Simulation summary

r2SCAN predicts that Ta3Fe2 in I4/mmm has a cell volume (10 atoms) of 154.8 Å³.
HSE06 predicts that Sc2Rh4PbAl in P4/mmm has a unit cell volume of 126.7 Å³ and a number of atoms in the cell of 8.